First-principles data

HSE06 predicts that the (110) face of Hf4ZrC5 (space group I4/mmm) (9.2 Å film) (remark: doubtful: it includes the strain energy of another functional's geometry) has a surface energy of 1.8 J/m². r2SCAN predicts that the (110) surface of Th2CI3 (space group Ibam) has a surface energy of 0.1 J/m². r2SCAN gives the (331) face of Mg3ZnS4 (space group P-43m) a surface energy of 0.8 J/m². r²SCAN+rVV10 gives the (001) face of Bi2Se3 (bismuth selenide) (space group C2/m) (top layer 2 Se, then Bi) a surface energy of 0.1 J/m².